DFT results

1. platinum diantimonide (space group #58): SCAN+rVV10 cell volume (Z = 2) 138.5 Å³, volume per atom 23.08 Å³
2. IrScSi₃ (space group #107): DFT-PBEsol cell volume (10 atoms) 161.0 Å³, volume per atom 16.10 Å³
3. Cd₃Sn₂STe₄ (space group #160): rMS-RPBEl cell volume (hexagonal axes) 1089 Å³, number of formula units Z 3
4. Al₆N₄PAs (space group #156): DFT-PBEsol cell volume 161.9 Å³, number of formula units Z 1
5. La2Sc3Ge4 (space group P21/c): DFT-r2SCAN cell volume 413.3 Å³, number of atoms in the cell 18
6. Rb3In2I5 (space group C2/m): r2SCAN+rVV10 cell volume (20 atoms) 910.8 Å³, volume per atom 45.54 Å³
7. zircon-type ZrSiO₄: SevenNet-0 (machine-learned potential) cell volume 271.8 Å³, number of atoms in the cell 24
8. Th2RhSiP (space group P63/mmc): DFT-r2SCAN cell volume 228.5 Å³, number of atoms in the cell 10
9. MoWS₄ (space group #8): r2SCAN+D3(BJ) cell volume 429.2 Å³, number of formula units Z 4
10. SnGe2Si5 (space group R3m): GFN1-xTB (tight binding) cell volume (hexagonal axes) 566.4 Å³, number of formula units Z 3
11. Nb₄AsP₃ (space group #5): DFT-PBEsol cell volume 255.2 Å³, number of formula units Z 2
12. rock-salt AlAs (space group Fm-3m): CHGNet 0.3.0 (machine-learned potential) cell volume (Z = 4) 148.2 Å³
13. ordered Zr₀.₅Ti₀.₅VO₄ (space group #8): DFT-PBEsol cell volume (24 atoms) 293.9 Å³
14. CuMo (space group #129): EAM (force field) (remark: doubtful: it relaxed to a cell whose proportions differ from the given one's by over 8%) cell volume 58.11 Å³, number of formula units Z 2
15. LaAl (space group Cmcm): AM05 cell volume (16 atoms) 407.7 Å³, volume per atom 25.48 Å³
16. Y3MgIn4Te8 (space group R-3m): r2SCAN+rVV10 cell volume (hexagonal axes, Z = 3) 1529 Å³
17. Ga₃OsBa (space group #221): DFT-r2SCAN cell volume (5 atoms) 114.0 Å³
18. HfTi₂SrO₆ (space group #44): DFT-PBEsol cell volume (Z = 2) 231.4 Å³, volume per atom 11.57 Å³
19. In₂La₃Ge (space group #164): PET-MAD-S 1.6 (machine-learned potential) cell volume 173.0 Å³, number of atoms in the cell 6
20. Li2BaMnV2O8 (space group P-3): r2SCAN+U cell volume (14 atoms) 174.6 Å³
21. GaNb₆Ti (space group #38): MACE-MPA-0 (machine-learned potential) cell volume (16 atoms) 282.3 Å³
22. Li4IrO4 (space group I4/m): MACE-MPA-0 (machine-learned potential) (remark: not the ground state; doubtful: it relaxed to a cell whose proportions differ from the given one's by over 8%) cell volume 193.0 Å³, number of atoms in the cell 18
23. Cr₃Mn₃Ge₂ (space group #155): MACE-MPA-0 (machine-learned potential) cell volume (hexagonal axes, 24 atoms) 298.3 Å³
24. chromium(II) sulfide (space group #15): r2SCANh cell volume (8 atoms) 137.8 Å³, volume per atom 17.23 Å³
25. PtMn₂Cr (space group #123): DFT-r2SCAN cell volume (Z = 1) 57.52 Å³, volume per atom 14.38 Å³
26. MgY₂S₄ (space group #65): r2SCAN+rVV10 cell volume 324.0 Å³, number of atoms in the cell 14, volume per atom 23.14 Å³
27. Zn₃Hg₃TeSe₅ (space group #157): DFT-PBEsol cell volume 317.6 Å³, number of atoms in the cell 12
28. NaK5P2 (space group P3m1): DFT-r2SCAN cell volume 267.2 Å³, number of formula units Z 1
29. wolframite-type scandium tantalate: BLYP cell volume (Z = 2) 147.0 Å³, volume per atom 12.25 Å³
30. WIn₂O₆ (space group #150): DFT-r2SCAN cell volume (27 atoms) 331.3 Å³
31. La₃As₂Se (space group #12): HSEsol+SOC cell volume (Z = 2) 339.2 Å³
32. Mn4Fe2PtNi3 (space group P4mm): MACE-MPA-0 (machine-learned potential) cell volume (Z = 1) 122.3 Å³